{"formula": "PtCu2", "sg": "P-3m1, #164", "xc": "EAM (force field)", "volume of the unit cell [Å³]": 37.33, "number of atoms in the cell": 3, "volume per atom [Å³]": 12.44}
{"formula": "TiTaFeIr", "sg": "F-43m", "xc": "DFT (r2SCAN)", "volume of the unit cell (Z = 4) [Å³]": 238.2}
{"formula": "AgF2 (silver(II) fluoride)", "sg": "P4_2/mnm, #136", "xc": "PBE+D3(BJ)", "volume of the unit cell [Å³]": 89.90, "number of formula units Z": 2}
{"formula": "ZrNi2P2", "sg": "I4/mmm, #139", "xc": "HSEsol", "volume of the unit cell (10 atoms) [Å³]": 124.7}
{"formula": "Si2GeO6", "sg": "C222, #21", "xc": "PBE+D3", "volume of the unit cell (18 atoms) [Å³]": 264.7}
{"formula": "Cr3PtB2C", "sg": "Cmcm, #63", "xc": "DFT (PBE)", "volume of the unit cell (Z = 4) [Å³]": 269.6}
{"formula": "UAu2Si2", "sg": "I4/mmm", "xc": "DFT (PBEsol)", "volume of the unit cell [Å³]": 177.8, "number of atoms in the cell": 10}
{"formula": "MoSeO4", "sg": "P2/m, #10", "xc": "PET-OMat-S (machine-learned potential)", "volume of the unit cell [Å³]": 71.89, "number of formula units Z": 1}
{"formula": "TiMoRh3Co3", "sg": "P-4m2, #115", "xc": "r2SCAN-L", "volume of the unit cell [Å³]": 102.9, "number of atoms in the cell": 8}
{"formula": "Sr2Ru2NiIrAs4", "sg": "C222", "xc": "rev-vdW-DF2", "volume of the unit cell [Å³]": 397.1, "number of formula units Z": 2}
{"formula": "Ga2TaNbO8", "sg": "P2", "xc": "MACE-MPA-0 (machine-learned potential)", "volume of the unit cell [Å³]": 132.6, "number of formula units Z": 1, "volume per atom [Å³]": 11.05}
{"formula": "LiBi2FeS5", "sg": "P2/m, #10", "xc": "DFT (r2SCAN)", "volume of the unit cell [Å³]": 433.8, "number of formula units Z": 2, "volume per atom [Å³]": 24.10}
{"formula": "CaNiAlSi2", "sg": "I-4m2, #119", "xc": "mBEEF", "volume of the unit cell [Å³]": 164.6, "number of formula units Z": 2, "volume per atom [Å³]": 16.46}
{"formula": "trigonal Se", "sg": "P3121", "xc": "DFT (r2SCAN)", "volume of the unit cell (3 atoms) [Å³]": 87.81}
{"formula": "CdZn3S2Te2", "sg": "Cmm2, #35", "xc": "DFT (PBEsol)", "volume of the unit cell [Å³]": 395.9, "number of atoms in the cell": 16}
{"formula": "ScFeRh", "sg": "Imma, #74", "xc": "PET-OMat-S (machine-learned potential)", "volume of the unit cell (Z = 4) [Å³]": 186.1, "volume per atom [Å³]": 15.50}
{"formula": "HfTa3Si2", "sg": "Fmm2, #42", "xc": "SevenNet-0 (machine-learned potential)", "volume of the unit cell (24 atoms) [Å³]": 403.5, "volume per atom [Å³]": 16.81}
{"formula": "Ag7Cd", "sg": "Fm-3m", "xc": "SCAN+rVV10", "volume of the unit cell [Å³]": 546.1, "number of atoms in the cell": 32}
{"formula": "diaspore (AlHO2)", "sg": "Pnma", "xc": "DFT (PBE)", "volume of the unit cell [Å³]": 121.0, "number of formula units Z": 4}
{"formula": "BaSrTi2O6", "sg": "Fm-3m", "xc": "vdW-DF3-opt2", "volume of the unit cell (40 atoms) [Å³]": 493.2}
{"formula": "RbMnSbCl6", "sg": "P312, #149", "xc": "r2SCAN+U+rVV10", "volume of the unit cell (Z = 1) [Å³]": 278.8, "volume per atom [Å³]": 30.98}
{"formula": "TiVN2", "sg": "Pmm2, #25", "xc": "DFT-LDA", "volume of the unit cell [Å³]": 34.99, "number of atoms in the cell": 4}
{"formula": "LaNiIrAs2", "sg": "P4/nmm, #129", "xc": "DFT (r2SCAN)", "volume of the unit cell (10 atoms) [Å³]": 181.4, "volume per atom [Å³]": 18.14}
{"formula": "chalcopyrite copper indium diselenide", "sg": "I-42d, #122", "xc": "r2SCAN+rVV10", "volume of the unit cell (Z = 4) [Å³]": 387.4, "volume per atom [Å³]": 24.21}